Computed values

Within r2SCAN shifted to the HSE06 gap, Ra2NpCmO6 (C2/m) is found to have a refractive index at 589 nm normal to the bc plane of 2.06, a refractive index along the c axis at 589 nm of 2.13 and a refractive index n along [010] at λ = 589 nm of 2.13. Within r2SCAN+rVV10, La12Ni6Pb (Im-3) is found to have a cell volume per atom of 27.8 Å^3/atom. Sr3Ga3N5 (P-1) (at 300 K) was studied in DFT-r2SCAN, where its κL equals 3.7 W/(m K), its κL (isotopically pure) equals 3.7 W/(m K), its lattice contribution to the thermal conductivity with 100 nm grains equals 2.3 W/(m K), its lattice thermal diffusivity (D_lat) equals 1.7 mm²/s, its CV per unit volume equals 2.20 MJ/(m³ K) and its heat-capacity-weighted anharmonic linewidth-to-frequency ratio in percent equals 2.0. Within DFT-r2SCAN, LaRhIr2Al4 (R-3m) is found to have an absorption cross section per particle volume (C_abs/V) for a small sphere immersed in water, 400 to 700 nm of 18 μm²/μm³ and an absorption cross section per particle volume (C_abs/V) for a small sphere immersed in water, 700 to 1350 nm of 6.4 μm²/μm³.